Simulation summary

Crystal & Space group & Method & Reflectance (450 nm) [%] & Reflectance (550 nm) [%] & Reflectance (633 nm) [%] & Reflectance (650 nm) [%] \\
\hline
Ti3BTe & #11 & r2SCAN & 48 & 49 & 51 & 51 \\
V5CP2 & #55 & r2SCAN & 56 & 58 & 59 & 59 \\
Sr-Sc-Pd compound SrScPd2 & #123 & r2SCAN & 39 & 55 & 62 & 62 \\
In5Ga2Sn4 & P2/m & r2SCAN & 89 & 89 & 88 & 88 \\
Nb5Ga3 & I4/mcm & r2SCAN & 55 & 54 & 53 & 54 \\
nickel platinum boride (NiPt3B2) & #6 & r2SCAN & 44 & 46 & 46 & 47 \\
YPd3As2 & P-3m1 & r2SCAN & 38 & 37 & 41 & 44 \\
MoPt & Pmma & r2SCAN & 61 & 57 & 57 & 58 \\
CaMgPd2 & P4/mmm & r2SCAN & 55 & 67 & 64 & 65 \\
Sr2Rh4Ge3Sb & P-4m2 & r2SCAN & 42 & 49 & 60 & 61 \\
Pt-Au-Zn compound Pt2AuZn2 & #127 & r2SCAN & 56 & 61 & 63 & 64 \\
La2Rh3Ga & R-3m & r2SCAN & 50 & 55 & 57 & 57 \\
Zr5Sb & Cmmm & r2SCAN & 55 & 52 & 51 & 52 \\
yttrium zirconium arsenide (Y4ZrAs5) & #87 & r2SCAN & 39 & 39 & 37 & 37 \\
Hf6CN & #163 & r2SCAN & 50 & 51 & 48 & 48 \\
hafnium tin carbide (Hf3SnC) & #63 & r2SCAN & 41 & 45 & 48 & 49 \\